{"formula": "amorphous Al69Sc31 oxide", "xc": "r2SCAN+rVV10", "remark": "a learned potential made the glass", "density [g/cm³]": 3.363, "Young's modulus [GPa]": 154.008, "mean coordination of the cations": 5.004, "mean bond length [Å]": 1.917, "formation energy [eV/atom]": -3.408}
{"formula": "triclinic NaSr₄GdAg₆(AsO₄)₆", "sg": "P-1, #2", "xc": "r²SCAN", "density [g/cm³]": 5.39, "energy above competing phases [meV/atom]": 42, "cohesive energy [eV/atom]": 4.51}
{"formula": "orthorhombic NiMnSb₂O₈", "sg": "Cmmm, #65", "xc": "r²SCAN", "density [g/cm³]": 6.302, "mean distance to the nearest neighbour [Å]": 1.939, "lattice constant a [Å]": 6.367, "lattice constant b [Å]": 6.524, "lattice constant c [Å]": 6.154, "mean distance from the Ni site to its 6 nearest neighbours [Å]": 2.026}
{"formula": "trigonal TiWSn₂", "sg": "P-3m1, #164", "xc": "r²SCAN", "density [g/cm³]": 8.09, "energy above competing phases [meV/atom]": 105, "states at Fermi level [per eV per atom]": 0.30}
{"formula": "amorphous In62Zn25Si13 oxide", "xc": "r2SCAN+rVV10", "remark": "a learned potential made the glass", "density [g/cm³]": 5.98}
{"formula": "tetragonal MgZr₄C₄O", "sg": "I4/m, #87", "xc": "r²SCAN", "density [g/cm³]": 5.91, "cohesive energy [eV/atom]": 6.97, "states at Fermi level [per eV per atom]": 0.187}
{"formula": "rhombohedral Ca₃MoO₆", "sg": "R-3, #148", "xc": "r²SCAN", "density [g/cm³]": 3.76, "energy above competing phases [meV/atom]": -4, "cohesive energy [eV/atom]": 5.83}
{"formula": "tetragonal Zr₂Ga", "sg": "I4/mcm, #140", "xc": "r²SCAN", "density [g/cm³]": 6.86, "energy above competing phases [meV/atom]": -13, "cohesive energy [eV/atom]": 5.27, "states at Fermi level [per eV per atom]": 0.85}